Computed values

r2SCAN predicts that Ho2RhIn8 (No. 123) has a plasma frequency of 4.88 eV, a root-mean-square Fermi velocity of 7.84 ×10⁵ m/s, a resistivity–mean free path product (ρλ) of 17.0 ×10⁻¹⁶ Ω m², an ω_p,min of 3.66 eV, a maximum plasma frequency of 5.39 eV and a ρ_0λ along the best axis of 14.3 ×10⁻¹⁶ Ω m².

r2SCAN predicts that Sc2Ir3Al9 (No. 15) has a plasma frequency of 3.32 eV, a root-mean-square Fermi velocity of 4.54 ×10⁵ m/s, a resistivity–mean free path product (ρλ) of 21.9 ×10⁻¹⁶ Ω m², an ω_p,min of 2.24 eV, a maximum plasma frequency of 3.81 eV and a ρ_0λ along the best axis of 17.3 ×10⁻¹⁶ Ω m².